| Formula | Space group | System | Theory | Remark | Result |
|---|---|---|---|---|---|
| orthorhombic magnesium germanium nitride | - | Al_{Ge} center | r2SCAN with HSE06 band edges | further charges may be stable | acceptor level (0/-1) above E_v 0.93 eV; acceptor level (0/-1) below E_c 3.21 eV |
| ordered Cd0.25Zn0.75Te | P-43m, cubic | Vac_{Cd} center | hybrid DFT (HSE06) | - | transition level (+2/0) above E_v 0.02 eV; transition level (+2/0) below E_c 2.02 eV; acceptor level (0/-1) above E_v 0.45 eV; acceptor level (0/-1) below E_c 1.59 eV; double acceptor level (-1/-2) above E_v 0.48 eV; double acceptor level (-1/-2) below E_c 1.56 eV |
| MgTiIrAl | F-43m, cubic | B_{Al} center | hybrid DFT (HSE06) | - | acceptor level (0/-1) above E_v 1.09 eV; acceptor level (0/-1) below E_c 0.54 eV; double acceptor level (-1/-2) above E_v 1.31 eV; double acceptor level (-1/-2) below E_c 0.32 eV |
| BiZn2VO6 | P-1, triclinic | F_{O} center, site 2i at 0.36 0.19 0.49 | r2SCAN with HSE06 band edges | further charges may be stable | donor level (+1/0) above E_v 3.21 eV; donor level (+1/0) below E_c 0.83 eV |
| calcium ferrite-type MgAl2O4 | Pnma | Al on Mg's site | r2SCAN with HSE06 band edges | - | donor level (+1/0) above E_v 5.83 eV; donor level (+1/0) below E_c 1.30 eV; acceptor level (0/-1) above E_v 6.28 eV; acceptor level (0/-1) below E_c 0.86 eV |
| Ba2MgSi2O7 | C2/c | Ba on Mg's site | r2SCAN with HSE06 band edges | - | donor level (+1/0) above E_v 1.09 eV; donor level (+1/0) below E_c 5.16 eV |
| wurtzite AlN | P63mc | C on N's site next to Li on Al's site | PBE0 | C_N–Li_Al(+4) can rearrange into a lower defect; C_N–Li_Al(+4) may not be converged; C_N–Li_Al(+3) can rearrange into a lower defect; C_N–Li_Al can rearrange into a lower defect | transition level (+4/+3) above E_v 1.16 eV |
| Bi2Si3O9 | P63/m, hexagonal | Bi_{i} center | r2SCAN with HSE06 band edges | further charges may be stable | triple donor level (+3/+2) above E_v 2.61 eV; triple donor level (+3/+2) below E_c 2.48 eV; double donor level (+2/+1) above E_v 3.19 eV; double donor level (+2/+1) below E_c 1.90 eV; transition level (+1/-1) above E_v 3.71 eV; transition level (+1/-1) below E_c 1.38 eV |
| AgCuHgSiS4 | I-4, tetragonal | F_{S} center | r2SCAN with HSE06 band edges | - | transition level (+1/-1) above E_v 1.16 eV; transition level (+1/-1) below E_c 0.30 eV |
| ScGa3N4 | Cm | N vacancy, site 2a at 0.06 0 0.71 | DD-RSH-CAM | further charges may be stable | acceptor level (0/-1) above E_v 3.62 eV; acceptor level (0/-1) below E_c 0.13 eV |
| CaAlTaO5 | C2/c, monoclinic | Mn_{Ta} center | hybrid DFT (HSE06) | - | acceptor level (0/-1) above E_v 0.57 eV; acceptor level (0/-1) below E_c 4.97 eV; double acceptor level (-1/-2) above E_v 3.27 eV; double acceptor level (-1/-2) below E_c 2.27 eV; triple acceptor level (-2/-3) above E_v 4.33 eV |
| Cd3BeS4 | I-42m, tetragonal | Ni_{Cd} center, site 2a at 0 0 0 | r2SCAN with HSE06 band edges | - | donor level (+1/0) above E_v 0.37 eV; donor level (+1/0) below E_c 2.33 eV; acceptor level (0/-1) above E_v 2.21 eV; acceptor level (0/-1) below E_c 0.50 eV |
| Si2(CN2)N2 | Aea2, orthorhombic | Ge_{C} center | DD-RSH-CAM | - | double donor level (+2/+1) above E_v 0.19 eV; double donor level (+2/+1) below E_c 7.28 eV; donor level (+1/0) above E_v 1.34 eV; donor level (+1/0) below E_c 6.12 eV; acceptor level (0/-1) above E_v 3.73 eV; acceptor level (0/-1) below E_c 3.73 eV |
| CdGa4As4Se | R3m, rhombohedral | O_{As} center, site 3a at 0 0 0.05 | r2SCAN with HSE06 band edges | - | transition level (+1/-1) above E_v 0.80 eV; transition level (+1/-1) below E_c 0.31 eV |
| SrMg2S3 | P-3m1, trigonal | Mg_{Sr} center | DD-RSH-CAM | - | transition level (+2/0) above E_v 0.77 eV; transition level (+2/0) below E_c 3.42 eV |
| HgBeS2 | Pna21, orthorhombic | Eu_{Hg} center | hybrid DFT (HSE06) | - | donor level (+1/0) above E_v 0.59 eV; donor level (+1/0) below E_c 1.98 eV |
| In2Se3 | Cc | In on Se's site, site 4a at 0.12 0.42 0.35 | r2SCAN+rVV10 with HSE06 band edges | further charges may be stable | triple donor level (+3/+2) above E_v 0.05 eV; triple donor level (+3/+2) below E_c 1.43 eV; double donor level (+2/+1) above E_v 0.19 eV; double donor level (+2/+1) below E_c 1.29 eV; transition level (+1/-1) above E_v 1.37 eV; transition level (+1/-1) below E_c 0.11 eV |
| ordered Mg0.25Cd0.75Se | P-43m, cubic | Vac_{Cd} center | r2SCAN+rVV10 with HSE06 band edges | - | double acceptor level (-1/-2) above E_v 1.23 eV; double acceptor level (-1/-2) below E_c 0.81 eV |
| SrCaZnP2 | Cmc21, orthorhombic | Vac_{Ca} center | r2SCAN with HSE06 band edges | - | acceptor level (0/-1) above E_v 0.02 eV; acceptor level (0/-1) below E_c 0.98 eV; double acceptor level (-1/-2) above E_v 0.09 eV; double acceptor level (-1/-2) below E_c 0.92 eV |
| AgInTeSe | Cc, monoclinic | Vac_{Ag} center | r2SCAN+rVV10 with HSE06 band edges | - | acceptor level (0/-1) above E_v 0.04 eV; acceptor level (0/-1) below E_c 0.88 eV |
| Ga2SiSe | I-42d | interstitial H | r2SCAN with HSE06 band edges | - | transition level (+1/-1) above E_v 1.05 eV; transition level (+1/-1) below E_c 0.71 eV |
| Na4HgP2 | R-3m, rhombohedral | Vac_{Na} center, site 6c at 0 0 0.4 | r2SCAN+rVV10 with HSE06 band edges | further charges may be stable | acceptor level (0/-1) above E_v 0.72 eV; acceptor level (0/-1) below E_c 0.86 eV |
| ordered Sb2Se1.5S1.5 | Pmc21, orthorhombic | Vac_{Sb} center, site 2b at 0.5 0.42 0.94 | r2SCAN+rVV10 with HSE06 band edges | further charges may be stable | transition level (+1/-3) above E_v 0.62 eV; transition level (+1/-3) below E_c 0.87 eV |
| Cu2ZnIn2S5 | Cm, monoclinic | Al_{Zn} center | DD-RSH-CAM | - | donor level (+1/0) above E_v 1.65 eV; donor level (+1/0) below E_c 0.02 eV |
| Zn2Ge2AsP3 | C2 | Li on Zn's site | r2SCAN with HSE06 band edges | - | acceptor level (0/-1) above E_v 0.02 eV; acceptor level (0/-1) below E_c 1.77 eV |
| strontium zirconate (SrZrO3) | Pnma, orthorhombic | La_{Sr} center | r2SCAN with HSE06 band edges | further charges may be stable | donor level (+1/0) above E_v 5.15 eV; donor level (+1/0) below E_c 0.16 eV |
| Li2PdO2 | Immm, orthorhombic | F_{O} center | hybrid DFT (HSE06) | - | donor level (+1/0) above E_v 1.86 eV; donor level (+1/0) below E_c 1.34 eV; acceptor level (0/-1) above E_v 2.42 eV; acceptor level (0/-1) below E_c 0.78 eV |
| zinc blende gallium phosphide | - | Cd_{Ga}-Vac_{Ga} pair | hybrid DFT (HSE06) | Cd_Ga–v_Ga can rearrange into a lower defect | triple acceptor level (-2/-3) above E_v 1.36 eV; triple acceptor level (-2/-3) below E_c 0.87 eV; transition level (-3/-4) above E_v 1.69 eV; transition level (-3/-4) below E_c 0.55 eV |
| ZnGeAsP | Cc | Zn vacancy | r2SCAN with HSE06 band edges | further charges may be stable | transition level (0/-2) above E_v 0.26 eV; transition level (0/-2) below E_c 1.35 eV |
| bismuth diselenide (BiSe2) | C2/m, monoclinic | H_{i} center | r2SCAN+rVV10 with HSE06 band edges | - | transition level (+1/-1) above E_v 0.62 eV; transition level (+1/-1) below E_c 0.17 eV |
| CaGa2As2 | R-3m | interstitial H | DD-RSH-CAM | - | acceptor level (0/-1) above E_v 0.00 eV; acceptor level (0/-1) below E_c 0.38 eV |
| Pr2(HPO3)3·H2O | P21/c, monoclinic | N_{O} center, site 4e at 0.34 0.12 0.8 | hybrid DFT (HSE06) | 4f levels left out | donor level (+1/0) above E_v 2.34 eV; donor level (+1/0) below E_c 5.09 eV; acceptor level (0/-1) above E_v 3.35 eV; acceptor level (0/-1) below E_c 4.08 eV |